Crystal  Space group  Functional  Result
AlGa₃P₃As  R3m, no. 160  PET-OMat-S (machine-learned potential)  unit-cell volume (hexagonal axes, 24 atoms) 517.1 Å³
YScZr  I4mm  GGA-PBEsol  cell volume V (Z = 2) 151.2 Å³
ordered Mg₀.₃₇₅Zn₀.₆₂₅O  P3m1, no. 156  GGA-PBEsol  unit cell volume 189.7 Å³; number of atoms in the cell 16; volume per atom 11.86 Å³
Cu2InAlS2Se2  C2  GGA-PBEsol  conventional cell volume 334.8 Å³; number of atoms in the cell 16
BeAl₂SiN₄  Pmn2₁, no. 31  HSE06  volume of the conventional unit cell 149.4 Å³; number of formula units Z 2
C₆At₆  P2₁/c, no. 14  LDA  unit cell volume 611.8 Å³; number of atoms in the cell 24
Sr₂AgSF₃  P4/nmm, no. 129  r²SCAN  cell volume V (Z = 2) 247.8 Å³
Ba3InGaSn2  Imm2  GGA-PBEsol  unit cell volume (Z = 2) 493.6 Å³; volume per atom 35.25 Å³
CoTa₂Se₆  C2/m, no. 12  r2SCAN+rVV10  volume of the unit cell 391.3 Å³; number of formula units Z 2; volume per atom 21.74 Å³
BiGaO2S  P4mm  GGA-PBEsol  unit-cell volume 79.92 Å³; number of atoms in the cell 5
Ti₂Ni₂GeSi  Pmn2₁, no. 31  MACE-MPA-0 (machine-learned potential)  unit cell volume 164.4 Å³; number of formula units Z 2
AlOCl  Pmmn, no. 59  r2SCAN+D4  cell volume 88.98 Å³; number of formula units Z 2; volume per atom 14.83 Å³
Na₃RbAg₂Bi₂  Pm, no. 6  r²SCAN  volume of the unit cell 246.6 Å³; number of formula units Z 1
Ga2WN4  P3m1  r²SCAN  volume of the unit cell 809.3 Å³; number of formula units Z 11; volume per atom 10.51 Å³
Fe2VSe3  Cmcm  r²SCAN  unit cell volume (Z = 4) 433.4 Å³
Nb₃WTi₂C₆  C2/m, no. 12  r²SCAN  unit-cell volume (Z = 2) 257.2 Å³